With DFT (r2SCAN), we obtain for Zr2Ir2Sn (space group P4/mbm) a wavelength of the reflectance dip of 460 nm and a reflectance at the dip minimum of 49 %.